Computed values

BeCdGe2P4 (I-4), T/K = 300 by DFT (r2SCAN) → 50% thermal conductivity accumulation frequency at 100 nm grain size 70 cm^-1, 90% thermal conductivity accumulation frequency at 100 nm grain size 156 cm^-1